Calculated properties

According to DFT (r2SCAN), cubic Gd3Ni6Al2 in Im-3m has a wavelength (dip in reflectance) of 390 nm and a reflectance (dip in reflectance) of 45 %. According to DFT (r2SCAN), LaMg8Ni4 in I4/mmm has a wavelength (dip in reflectance) of 610 nm and a reflectance (dip in reflectance) of 54 %. According to DFT (r2SCAN), tetragonal La3Ni2P2N3 in I4/mmm has a wavelength (dip in reflectance) of 710 nm and a reflectance (dip in reflectance) of 23 %. According to DFT (r2SCAN), cubic BaCu3P3 in Pm-3n has a wavelength (dip in reflectance) of 450 nm and a reflectance (dip in reflectance) of 12 %.